Computed values

According to r2SCAN, intermetallic Zr2Pd2Cu in P4/mbm, no. 127 has a distance between the nearest zirconium and palladium atoms of 2.63 Å and a distance between the nearest palladium and copper atoms of 2.84 Å. At the r2SCAN level, intermetallic TaPt8Zn2 in C2/m, no. 12 shows an E_f of -0.50 eV atom⁻¹. According to r2SCAN, intermetallic Y5Ir2Zn in I4/mcm, no. 140 has an average partial charge on yttrium by Bader partitioning of 1.42 e, an average partial charge on iridium by Bader partitioning of -2.55 e and an average partial charge on zinc by Bader partitioning of -1.99 e. According to r2SCAN+rVV10, hexagonal ZnS(10-10) [4H polytype] on a cubic AlAs(110) substrate has a work of separation W_sep of 0.53 J/m2, a shortest film–substrate distance of 2.34 Å and an interface dipole (ID) of 0.40 eV. According to HSE06, TlAsP2Se6 in P21, no. 4 has a computed energy gap of 2.29 eV. According to r2SCAN, the yttrium hafnium niobium oxide YHfNbO6 in P-31c, no. 163 has a static relative permittivity of 27.9. At the r2SCAN level, Cu2ZnSiTe2S2 in P1, no. 1 shows a V/N of 21.9 Å^3/atom. According to r2SCAN with spin–orbit coupling, PdSO4 in C2/c, no. 15 (remark: The undoped crystal's own electrons and holes change the coefficient by 10 μV/K or more up to 10¹⁸ per cm³ at 900 K, and the second set's often at heavier doping and lower temperature too. Those values hang on the gap, and on giving electrons and holes the same relaxation time. r2SCAN usually makes a gap too narrow. HSE06 gives these bands a gap of 3.15 eV; The holes are so heavy that they may hop rather than move in bands, which the calculation assumes) has a Seebeck coefficient at zero doping and 900 K with 1/τ(E) ∝ DOS(E) of -573 μV/K. At the r2SCAN level, intermetallic Y2RuPdZn in Imm2, no. 44 shows a theoretical density of 7.418 g cm⁻³, a mean nearest-neighbour distance of 2.698 Å, a lattice constant a of 4.127 Å, a unit-cell edge length b of 8.302 Å, a lattice parameter c of 5.889 Å and an average distance from the Pd site to its 10 nearest neighbors of 2.905 Å. According to r2SCAN, intermetallic Sc2RuPd in P4/mmm, no. 123 (remark: metallic, and in good metals electrons carry most of the heat) has a carrier thermal conductivity at 300 K according to the Wiedemann–Franz law of 130 W/m-K, a B/G ratio of 2.14, a P-wave velocity VP of 5.53 km/s, a transverse acoustic velocity of 2.96 km/s, a Debye velocity of 3.31 km/s, a Debye characteristic temperature of 383 K and a κph,min of 0.96 W/m-K. According to r2SCAN, NbPd6Au5 in Cmmm has an interband contribution to ε2 at 0.5 eV of 66, an interband contribution to ε2 at 0.75 eV of 47, an interband contribution to ε2 at 1 eV of 44, an interband contribution to ε2 at 1.25 eV of 42, an interband contribution to ε2 at 1.5 eV of 42 and an interband contribution to ε2 at 2 eV of 33. At the r2SCAN+U level, the manganese indium protactinium oxide MnInPaO6 in P312, no. 149 shows an energy above the convex hull of 69 meV atom⁻¹, a theoretical density of 7.46 g cm⁻³ and an energy of formation including the spin-orbit interaction of -2.648 eV atom⁻¹. At the OFR2 level, ordered CaS0.2Se0.8 in Immm, no. 71 shows an E_f of -2.18 eV atom⁻¹. According to r2SCAN, Zr6CI12 in R-3, no. 148 has an E_f of -1.11 eV atom⁻¹. At the r2SCAN level, the strontium nickel arsenide SrNi2As2 in I4/mmm, no. 139 shows an E_f of -0.73 eV atom⁻¹. At the r2SCAN level, RhPdP in Pnma shows an E_f of -0.70 eV atom⁻¹.